{"formula": "MgO (100) (Fm-3m) on a SiO2 (001) (I-42d) substrate", "xc": "r2SCAN+rVV10", "shortest interatomic distance across the interface [angstrom]": 1.64, "interface dipole potential [eV]": -3.58}